Calculated properties

| Compound | Symmetry | Functional | Remark | Result |
|---|---|---|---|---|
| Mg2Au3Zn3 | Amm2 | PBEsol | - | cell volume 262.8 Å³; number of formula units Z 2; volume per atom 16.43 Å³ |
| TiAl4 | R-3m, No. 166 | PBEsol | - | cell volume (hexagonal axes) 245.2 Å³; number of formula units Z 3 |
| PbF2 | Fm-3m, No. 225 | LDA | - | cell volume 195.2 Å³; number of formula units Z 4; volume per atom 16.27 Å³ |
| Sc5GaGe2 | I4/mcm, No. 140 | r2SCAN | - | cell volume (Z = 4) 655.7 Å³ |
| SrCaSi4 | P-3m1, No. 164 | r2SCAN | - | cell volume 134.8 Å³; number of formula units Z 1 |
| In7GaSe4S4 | P3m1, No. 156 | PET-MAD-S 1.6+D3(BJ) (machine-learned potential) | - | cell volume 434.7 Å³; number of atoms in the cell 16 |
| Ru2NbVN4 | Cm | PET-OMAD-S (machine-learned potential) | - | cell volume (16 atoms) 155.5 Å³ |
| WPt3 | P-3m1, No. 164 | r2SCAN | - | cell volume 246.4 Å³; number of atoms in the cell 16; volume per atom 15.40 Å³ |
| Ho2Si2O7 | P-1, No. 2 | r2SCAN | - | cell volume 517.4 Å³; number of formula units Z 4 |
| Ag4I2BrCl | I-42m, No. 121 | r2SCAN+rVV10 | - | cell volume 449.1 Å³; number of atoms in the cell 16 |
| PbGe7 | Pmm2 | PBE | - | cell volume (Z = 1) 210.2 Å³ |
| Cr3Si-type Nb3Al | - | PBEsol | - | cell volume 135.8 Å³; number of formula units Z 2; volume per atom 16.97 Å³ |
| YbMn2Ge2 | I4/mmm, No. 139 | PET-OMat-S (machine-learned potential) | not the ground state | cell volume 163.5 Å³; number of atoms in the cell 10 |
| face-centered cubic Ti | - | PBEsol | - | cell volume (4 atoms) 66.67 Å³ |
| Li2BaU2S7 | I4/mmm, No. 139 | r2SCAN | - | cell volume (24 atoms) 579.1 Å³ |
| TiNbAu | P4/nmm | SCAN | - | cell volume (Z = 2) 102.3 Å³; volume per atom 17.05 Å³ |
| MgCu2Al3 | P4/mmm, No. 123 | PBEsol | - | cell volume 88.94 Å³; number of atoms in the cell 6; volume per atom 14.82 Å³ |
| BeGe2P2 | Pnna, No. 52 | r2SCAN+rVV10 | - | cell volume (Z = 4) 378.6 Å³; volume per atom 18.93 Å³ |
| La2Pt4Si3Sb | P-4m2, No. 115 | r2SCAN | - | cell volume (10 atoms) 194.5 Å³ |
| B1 HfN | - | r2SCAN | - | cell volume (8 atoms) 92.56 Å³ |
| SrCuGa | P63/mmc | HSE06 | - | cell volume (6 atoms) 148.0 Å³ |
| CuScSe2 | P6_3mc, No. 186 | r2SCAN | - | cell volume (Z = 2) 167.3 Å³ |
| cubic WO3 | - | vdW-DF-cx | - | cell volume 55.65 Å³; number of atoms in the cell 4; volume per atom 13.91 Å³ |
| InBiPo3 | R3m, No. 160 | r2SCAN+rVV10 | - | cell volume (hexagonal axes) 526.0 Å³; number of formula units Z 3 |
| ZrOsP | Pnma, No. 62 | r2SCAN | - | cell volume 184.4 Å³; number of formula units Z 4; volume per atom 15.37 Å³ |
| Sr2CdPBi | P2_1/m, No. 11 | PBEsol | - | cell volume (10 atoms) 318.0 Å³ |
| MgOs2Si2 | I4/mmm, No. 139 | r2SCAN | - | cell volume 158.7 Å³; number of formula units Z 2 |
| CuMnO2 | C2/c, No. 15 | r2SCAN+U | - | cell volume 182.4 Å³; number of formula units Z 4 |
| Ag2GaScS4 | I-4, No. 82 | LDA | - | cell volume (16 atoms) 343.4 Å³ |
| Ti5VCo2 | P4/mmm | r2SCAN | - | cell volume (8 atoms) 117.3 Å³ |
| HfTiSe2Te2 | P3m1, No. 156 | rev-vdW-DF2 | - | cell volume 309.1 Å³; number of formula units Z 2 |
| Bi2MgMnO6 | P2_1/c, No. 14 | r2SCAN+U | - | cell volume (Z = 2) 233.4 Å³ |